Computed values

r2SCAN + SOC predicts that orthorhombic Cr5MnCo6 (space group Cmmm) has a hardness parameter κ of 0.15 and a spin contribution to the magnetization of 1.63 T.
r2SCAN + SOC predicts that orthorhombic MnCu3Au4 (space group Pmma) has a hardness parameter κ of 2.25, a theoretical maximum energy product of 36 kJ/m³ and a spin contribution to the magnetization of 0.42 T.